{"formula": "CaScHf3N5", "sg": "C2/m", "xc": "GGA-PBEsol", "cell volume V [Å³]": 472.4, "number of atoms in the cell": 40, "volume per atom [Å³]": 11.81}
{"formula": "C4N5S3", "sg": "P-1", "xc": "HSE06+D3(BJ)", "unit cell volume [Å³]": 324.9, "number of atoms in the cell": 24}
{"formula": "GaSi3", "sg": "Fm-3m", "xc": "GGA-PBE", "volume of the unit cell [Å³]": 250.5, "number of formula units Z": 4, "volume per atom [Å³]": 15.66}
{"formula": "CaPdP2O6", "sg": "R3", "xc": "MACE-MPA-0 (machine-learned potential)", "volume of the conventional unit cell (hexagonal axes) [Å³]": 546.0, "number of formula units Z": 3}
{"formula": "Zr8Mo4CN3", "sg": "P-3m1", "xc": "r²SCAN", "unit-cell volume (16 atoms) [Å³]": 257.2}
{"formula": "LaNbF7", "sg": "P21", "xc": "HSE06+D3", "unit cell volume [Å³]": 302.8, "number of atoms in the cell": 18, "volume per atom [Å³]": 16.82}
{"formula": "In3GaS4", "sg": "I-42m", "xc": "GGA-PBEsol", "cell volume V [Å³]": 371.7, "number of formula units Z": 2, "volume per atom [Å³]": 23.23}
{"formula": "Ba2BiSb3O8", "sg": "Cm", "xc": "r²SCAN+D3(BJ)", "unit-cell volume (Z = 2) [Å³]": 569.0}
{"formula": "Nb2Pd", "sg": "I4/mcm", "xc": "PET-OMat-S (machine-learned potential)", "volume of the conventional unit cell [Å³]": 212.5, "number of atoms in the cell": 12}
{"formula": "CuBiSeTe", "sg": "R-3m", "xc": "SevenNet-0+D3(BJ) (machine-learned potential)", "cell volume (hexagonal axes) [Å³]": 617.4, "number of atoms in the cell": 24}
{"formula": "ZrTiSi2", "sg": "Pmc2_1", "xc": "GGA-PBE", "unit-cell volume [Å³]": 131.5, "number of formula units Z": 2}
{"formula": "Ag2CdGeS3Se", "sg": "Cm", "xc": "DFT-LDA", "unit cell volume [Å³]": 359.3, "number of formula units Z": 2}
{"formula": "marcasite-type OsP2", "sg": "Pnnm", "xc": "rVV10", "unit cell volume (6 atoms) [Å³]": 92.64, "volume per atom [Å³]": 15.44}
{"formula": "Be9B2C4", "sg": "R3m", "xc": "r²SCAN+rVV10", "unit cell volume (hexagonal axes, Z = 6) [Å³]": 604.8}
{"formula": "Mg4CBr4", "sg": "I4/mmm", "xc": "r²SCAN", "cell volume V (18 atoms) [Å³]": 357.8}
{"formula": "Ba3Pb2MgO6", "sg": "P-3m1", "xc": "r²SCAN", "cell volume [Å³]": 218.5, "number of atoms in the cell": 12, "volume per atom [Å³]": 18.21}